Simulation summary

1. Cs2NpBr5Cl [I4mm]: r2SCAN+rVV10 distance to the next valence band of its spin 0.00 eV
2. F-43m ScNiSb(110) on F-43m BeSe(110): r2SCAN+rVV10 work of separation 0.783 J/m², shortest distance across 2.25 Å, interface dipole -0.534 eV